Computed values

Compound; Space group; Case; Functional; Remark; Result
HfAs2; Pnma; holes; r2SCAN with spin–orbit coupling; The undoped crystal's own electrons and holes change the coefficient by 10 μV/K or more up to 10²⁰ per cm³ at 300 K, up to 10²⁰ at 600 K and up to 10²¹ at 900 K, and the second set's often at heavier doping and lower temperature too. Those values, of which some even have their sign reversed, hang on the overlap, and on giving electrons and holes the same relaxation time. r2SCAN can close a real gap; "S (300 K, doping 1e+18 cm⁻³) -12 μV/K; S (300 K, doping 1e+19 cm⁻³) -12 μV/K; S (300 K, doping 1e+20 cm⁻³) -6 μV/K; S (300 K, doping 1e+21 cm⁻³) 18 μV/K"
LiScS2; R-3m; holes; r2SCAN with spin–orbit coupling; -; "S (300 K, doping 1e+18 cm⁻³) 575 μV/K; S (300 K, doping 1e+19 cm⁻³) 381 μV/K; S (300 K, doping 1e+20 cm⁻³) 212 μV/K; S (300 K, doping 1e+21 cm⁻³) 75 μV/K"
Ba(N3)Cl; P21/m; holes; HSE06 with spin–orbit coupling; The holes are so heavy that they may hop rather than move in bands, which the calculation assumes; "S (300 K, doping 1e+18 cm⁻³) 781 μV/K; S (300 K, doping 1e+19 cm⁻³) 582 μV/K; S (300 K, doping 1e+20 cm⁻³) 384 μV/K; S (300 K, doping 1e+21 cm⁻³) 192 μV/K"
IrSiS; P21/c, no. 14; negative charge carriers (e⁻); r2SCAN with spin–orbit coupling; The undoped crystal's own electrons and holes change the coefficient by 10 μV/K or more up to 10¹⁸ per cm³ at 900 K, and the second set's often at heavier doping and lower temperature too. Those values hang on the gap, and on giving electrons and holes the same relaxation time. r2SCAN usually makes a gap too narrow. HSE06 gives these bands a gap of 1.75 eV; "S (300 K, doping 1e+18 cm⁻³) -610 μV/K; S (300 K, doping 1e+19 cm⁻³) -413 μV/K; S (300 K, doping 1e+20 cm⁻³) -230 μV/K; S (300 K, doping 1e+21 cm⁻³) -75 μV/K"
lanthanum indate; P63/mmc, no. 194; free holes; HSE06 with spin–orbit coupling; -; "S (300 K, doping 1e+18 cm⁻³) 830 μV/K; S (300 K, doping 1e+19 cm⁻³) 632 μV/K; S (300 K, doping 1e+20 cm⁻³) 433 μV/K; S (300 K, doping 1e+21 cm⁻³) 233 μV/K"
Na2ZrSe3 (sodium zirconium selenide); C2/m, no. 12; negative charge carriers (e⁻); HSE06 with spin–orbit coupling; -; "S (300 K, doping 1e+18 cm⁻³) -489 μV/K; S (300 K, doping 1e+19 cm⁻³) -300 μV/K; S (300 K, doping 1e+20 cm⁻³) -168 μV/K; S (300 K, doping 1e+21 cm⁻³) -67 μV/K"
PtOF2; Pca21, no. 29; negative charge carriers (e⁻); HSE06 with spin–orbit coupling; -; "S (300 K, doping 1e+18 cm⁻³) -571 μV/K; S (300 K, doping 1e+19 cm⁻³) -374 μV/K; S (300 K, doping 1e+20 cm⁻³) -188 μV/K; S (300 K, doping 1e+21 cm⁻³) -52 μV/K"
Ga2CuAsTe2; I-4m2, no. 119; negative charge carriers (e⁻); r2SCAN with spin–orbit coupling; The undoped crystal's own electrons and holes change the coefficient by 10 μV/K or more up to 10¹⁸ per cm³ at 600 K and up to 10¹⁹ at 900 K, and the second set's often at heavier doping and lower temperature too. Those values hang on the gap, and on giving electrons and holes the same relaxation time. r2SCAN usually makes a gap too narrow. HSE06 gives these bands a gap of 0.77 eV; "S (300 K, doping 1e+18 cm⁻³) -184 μV/K; S (300 K, doping 1e+19 cm⁻³) -151 μV/K; S (300 K, doping 1e+20 cm⁻³) -92 μV/K"
Ba3(PSe4)(PO4); P-1; electrons; HSE06 with spin–orbit coupling; -; "S (300 K, doping 1e+18 cm⁻³) -503 μV/K; S (300 K, doping 1e+19 cm⁻³) -309 μV/K; S (300 K, doping 1e+20 cm⁻³) -137 μV/K; S (300 K, doping 1e+21 cm⁻³) -12 μV/K"
Ba2Y2O5 (barium yttrium oxide); P4/mmm, no. 123; free holes; HSE06 with spin–orbit coupling; -; "S (300 K, doping 1e+18 cm⁻³) 584 μV/K; S (300 K, doping 1e+19 cm⁻³) 386 μV/K; S (300 K, doping 1e+20 cm⁻³) 190 μV/K; S (300 K, doping 1e+21 cm⁻³) 77 μV/K"
yttrium oxyfluoride; P21/c, no. 14; free holes; r2SCAN with spin–orbit coupling; -; "S (300 K, doping 1e+18 cm⁻³) 775 μV/K; S (300 K, doping 1e+19 cm⁻³) 577 μV/K; S (300 K, doping 1e+20 cm⁻³) 379 μV/K; S (300 K, doping 1e+21 cm⁻³) 186 μV/K"
Ca10P6O24Se; P-3, no. 147; negative charge carriers (e⁻); HSE06 with spin–orbit coupling; -; "S (300 K, doping 1e+18 cm⁻³) -467 μV/K; S (300 K, doping 1e+19 cm⁻³) -273 μV/K; S (300 K, doping 1e+20 cm⁻³) -110 μV/K; S (300 K, doping 1e+21 cm⁻³) -27 μV/K"
Mg2BaSi2O7; C2/c, no. 15; free holes; r2SCAN with spin–orbit coupling; The holes are so heavy that they may hop rather than move in bands, which the calculation assumes; "S (300 K, doping 1e+18 cm⁻³) 734 μV/K; S (300 K, doping 1e+19 cm⁻³) 536 μV/K; S (300 K, doping 1e+20 cm⁻³) 338 μV/K; S (300 K, doping 1e+21 cm⁻³) 146 μV/K"
CaB5O7F3; Cmc21, no. 36; negative charge carriers (e⁻); r2SCAN with spin–orbit coupling; -; "S (300 K, doping 1e+18 cm⁻³) -434 μV/K; S (300 K, doping 1e+19 cm⁻³) -241 μV/K; S (300 K, doping 1e+20 cm⁻³) -84 μV/K"
alpha-molybdenum disilicide; I4/mmm, no. 139; negative charge carriers (e⁻); r2SCAN with spin–orbit coupling; The undoped crystal's own electrons and holes change the coefficient by 10 μV/K or more up to 10²¹ per cm³ at 300 K, up to 10²¹ at 600 K and up to 10²¹ at 900 K, and the second set's often at heavier doping and lower temperature too. Those values hang on the overlap, and on giving electrons and holes the same relaxation time. HSE06 gives these bands no gap; "S (300 K, doping 1e+18 cm⁻³) 0 μV/K; S (300 K, doping 1e+19 cm⁻³) 0 μV/K; S (300 K, doping 1e+20 cm⁻³) 0 μV/K; S (300 K, doping 1e+21 cm⁻³) -1 μV/K"
half-Heusler MgCuBi; F-43m; electrons; HSE06 with spin–orbit coupling; -; "S (300 K, doping 1e+18 cm⁻³) -3 μV/K; S (300 K, doping 1e+19 cm⁻³) -3 μV/K; S (300 K, doping 1e+20 cm⁻³) -3 μV/K; S (300 K, doping 1e+21 cm⁻³) -4 μV/K"
Zn2SiSe4; I-42m, no. 121; free holes; HSE06 with spin–orbit coupling; -; "S (300 K, doping 1e+18 cm⁻³) 659 μV/K; S (300 K, doping 1e+19 cm⁻³) 462 μV/K; S (300 K, doping 1e+20 cm⁻³) 272 μV/K; S (300 K, doping 1e+21 cm⁻³) 120 μV/K"
Mg2La3Sb3O14; R-3m, no. 166; free holes; HSE06 with spin–orbit coupling; -; "S (300 K, doping 1e+18 cm⁻³) 639 μV/K; S (300 K, doping 1e+19 cm⁻³) 442 μV/K; S (300 K, doping 1e+20 cm⁻³) 259 μV/K; S (300 K, doping 1e+21 cm⁻³) 137 μV/K"
InBaGeF; P4/nmm, no. 129; free holes; HSE06 with spin–orbit coupling; -; S (300 K, doping 1e+21 cm⁻³) 23 μV/K
Ca6HfO8 (calcium hafnium oxide); Fm-3m, no. 225; negative charge carriers (e⁻); r2SCAN with spin–orbit coupling; -; "S (300 K, doping 1e+18 cm⁻³) -548 μV/K; S (300 K, doping 1e+19 cm⁻³) -352 μV/K; S (300 K, doping 1e+20 cm⁻³) -173 μV/K; S (300 K, doping 1e+21 cm⁻³) -50 μV/K"
Y2O2(O2); C2/m; holes; HSE06 with spin–orbit coupling; -; "S (300 K, doping 1e+18 cm⁻³) 710 μV/K; S (300 K, doping 1e+19 cm⁻³) 512 μV/K; S (300 K, doping 1e+20 cm⁻³) 317 μV/K; S (300 K, doping 1e+21 cm⁻³) 142 μV/K"
SnCu2Se2S; Cmc21, no. 36; negative charge carriers (e⁻); HSE06 with spin–orbit coupling; -; "S (300 K, doping 1e+18 cm⁻³) -194 μV/K; S (300 K, doping 1e+19 cm⁻³) -67 μV/K; S (300 K, doping 1e+20 cm⁻³) -35 μV/K"
Cu2BaGeS4; P3121, no. 152; free holes; HSE06 with spin–orbit coupling; -; "S (300 K, doping 1e+18 cm⁻³) 527 μV/K; S (300 K, doping 1e+19 cm⁻³) 331 μV/K; S (300 K, doping 1e+20 cm⁻³) 145 μV/K; S (300 K, doping 1e+21 cm⁻³) 47 μV/K"
BiLaOS2; P4/nmm, no. 129; free holes; HSE06 with spin–orbit coupling; -; "S (300 K, doping 1e+18 cm⁻³) 525 μV/K; S (300 K, doping 1e+19 cm⁻³) 326 μV/K; S (300 K, doping 1e+20 cm⁻³) 123 μV/K; S (300 K, doping 1e+21 cm⁻³) 23 μV/K"
BiZnF5; C2/c; electrons; HSE06 with spin–orbit coupling; -; "S (300 K, doping 1e+18 cm⁻³) -581 μV/K; S (300 K, doping 1e+19 cm⁻³) -384 μV/K; S (300 K, doping 1e+20 cm⁻³) -195 μV/K; S (300 K, doping 1e+21 cm⁻³) -59 μV/K"
SiSe; Cmc21; electrons; r2SCAN with spin–orbit coupling; The undoped crystal's own electrons and holes change the coefficient by 10 μV/K or more up to 10¹⁸ per cm³ at 600 K and up to 10¹⁹ at 900 K, and the second set's often at heavier doping and lower temperature too. Those values hang on the gap, and on giving electrons and holes the same relaxation time. r2SCAN usually makes a gap too narrow. HSE06 gives these bands a gap of 1.01 eV; "S (300 K, doping 1e+18 cm⁻³) -433 μV/K; S (300 K, doping 1e+19 cm⁻³) -242 μV/K; S (300 K, doping 1e+20 cm⁻³) -100 μV/K; S (300 K, doping 1e+21 cm⁻³) -28 μV/K"
yttrium dititanate; Cmc21, no. 36; free holes; r2SCAN with spin–orbit coupling; The holes are so heavy that they may hop rather than move in bands, which the calculation assumes; "S (300 K, doping 1e+18 cm⁻³) 774 μV/K; S (300 K, doping 1e+19 cm⁻³) 576 μV/K; S (300 K, doping 1e+20 cm⁻³) 379 μV/K; S (300 K, doping 1e+21 cm⁻³) 189 μV/K"
3R-zirconium dichloride; -; negative charge carriers (e⁻); HSE06 with spin–orbit coupling; -; "S (300 K, doping 1e+18 cm⁻³) -606 μV/K; S (300 K, doping 1e+19 cm⁻³) -409 μV/K; S (300 K, doping 1e+20 cm⁻³) -222 μV/K; S (300 K, doping 1e+21 cm⁻³) -76 μV/K"
Ba3B6O11F2; P21, no. 4; free holes; HSE06 with spin–orbit coupling; The holes are so heavy that they may hop rather than move in bands, which the calculation assumes; "S (300 K, doping 1e+18 cm⁻³) 741 μV/K; S (300 K, doping 1e+19 cm⁻³) 543 μV/K; S (300 K, doping 1e+20 cm⁻³) 344 μV/K; S (300 K, doping 1e+21 cm⁻³) 140 μV/K"
Lu3NbO7 (lutetium niobium oxide); P-1, no. 2; negative charge carriers (e⁻); HSE06 with spin–orbit coupling; -; "S (300 K, doping 1e+18 cm⁻³) -644 μV/K; S (300 K, doping 1e+19 cm⁻³) -446 μV/K; S (300 K, doping 1e+20 cm⁻³) -249 μV/K; S (300 K, doping 1e+21 cm⁻³) -74 μV/K"
CaAsO3; P-1, no. 2; negative charge carriers (e⁻); HSE06 with spin–orbit coupling; -; "S (300 K, doping 1e+18 cm⁻³) -630 μV/K; S (300 K, doping 1e+19 cm⁻³) -432 μV/K; S (300 K, doping 1e+20 cm⁻³) -238 μV/K; S (300 K, doping 1e+21 cm⁻³) -79 μV/K"
BaCuSeF; P4/nmm; electrons; HSE06 with spin–orbit coupling; -; "S (300 K, doping 1e+18 cm⁻³) -405 μV/K; S (300 K, doping 1e+19 cm⁻³) -214 μV/K; S (300 K, doping 1e+20 cm⁻³) -71 μV/K"